Simulation summary

| compound | space group | method | result |
|---|---|---|---|
| RhMgBi2O6 | P21/c | r²SCAN | ⟨q_Bader⟩(Bi) 1.97 e; ⟨q_Bader⟩(Mg) 1.76 e; ⟨q_Bader⟩(Rh) 1.53 e; ⟨q_Bader⟩(O) -1.21 e |
| CoTaSi | Pnma | r²SCAN | ⟨q_Bader⟩(Ta) 1.26 e; ⟨q_Bader⟩(Co) -0.67 e; ⟨q_Bader⟩(Si) -0.59 e |
| Ga2Ag | P4/mmm | r²SCAN | ⟨q_Bader⟩(Ag) -0.28 e; ⟨q_Bader⟩(Ga) 0.14 e |
| HfBa2S4 | Pnma | r2SCAN+rVV10 | ⟨q_Bader⟩(Ba) 1.53 e; ⟨q_Bader⟩(Hf) 2.05 e; ⟨q_Bader⟩(S) -1.28 e |
| KI4 | P1 | r2SCAN+rVV10 | ⟨q_Bader⟩(K) 0.83 e; ⟨q_Bader⟩(I) -0.21 e |
| Sr4Ce3NpN8 | R-3m | r²SCAN | ⟨q_Bader⟩(Sr) 1.43 e; ⟨q_Bader⟩(Ce) 1.98 e; ⟨q_Bader⟩(Np) 2.11 e; ⟨q_Bader⟩(N) -1.72 e |
| Sc2ZrCo4Ge4 | Immm | r²SCAN | ⟨q_Bader⟩(Sc) 1.55 e; ⟨q_Bader⟩(Zr) 1.58 e; ⟨q_Bader⟩(Co) -0.29 e; ⟨q_Bader⟩(Ge) -0.88 e |
| Al3IrZr2 | P63/mmc | r²SCAN | ⟨q_Bader⟩(Zr) 1.23 e; ⟨q_Bader⟩(Ir) -4.38 e; ⟨q_Bader⟩(Al) 0.64 e |